DFT results

formula & space group & system & method & remark & result \\
\hline
monoclinic ordered Mg$_{0.5}$Cd$_{0.25}$Hg$_{0.25}$Se & Pm, monoclinic & on the lattice of Mg2CdHgTe4 & SevenNet-0 (machine-learned potential) & - & lowest ω$_{opt}$(Γ) (< 0 if imaginary) 32.52 cm⁻¹ \\
monoclinic Be$_{2}$CuSrF$_{8}$ & C2/m, monoclinic & - & DFT (r2SCAN) & - & m(Cu) 0.79 Bohr magnetons \\
triclinic SrCo$_{2}$P$_{2}$O$_{8}$ & P-1, triclinic & - & r2SCAN+U & - & largest phonon frequency in the Brillouin zone 1180 cm⁻¹; highest LO phonon frequency at Γ 1180 cm⁻¹; first moment of the normalized phonon density of states 451 cm⁻¹; T$_{D}$ derived from the average phonon frequency 865 K; largest gap in the vibrational density of states (VDOS) 242 cm⁻¹; vibrational energy at 0 K 83.9 meV/atom \\
cubic CrCu$_{6}$O$_{8}$ & Fm-3m, cubic & temperature: 300 & Boltzmann equation in r2SCAN+U & without scattering by spins & r2SCAN+U BTE lattice thermal conductivity κ$_{lat}$ at 300 K, averaged over x, y and z 11.94 W/m-K; lattice thermal conductivity along the least conductive direction at 300 K (BTE, r2SCAN+U) 11.94 W/m-K; lattice thermal conductivity anisotropy κ$_{max}$/κ$_{min}$ at 300 K (r2SCAN+U, BTE) 1.00 \\
TiVMo2N4 & P-6m2 & (11-20) surface, 7.0 Å film & WC & doubtful: it includes the strain energy of another functional's geometry & surface energy per unit area 3.05 J m⁻² \\
bixbyite In$_{2}$O$_{3}$ & - & Zr$_{\mathrm{In}}$-W$_{\mathrm{In}}$ pair & hybrid DFT (HSE06) & shallow levels aren't counted & highest stable charge state q$_{max}$ 4 e; lowest stable charge state q$_{min}$ 3 e \\
orthorhombic PdCaBa & Pmma, orthorhombic & - & r2SCAN+rVV10 & - & ε′(633 nm) -3.5; imaginary part of the dielectric function at 633 nm 9.8 \\
orthorhombic Co$_{3}$Ni & Pmmm, orthorhombic & - & DFT (r2SCAN) & - & cell volume per atom 10.7 Å³ per atom \\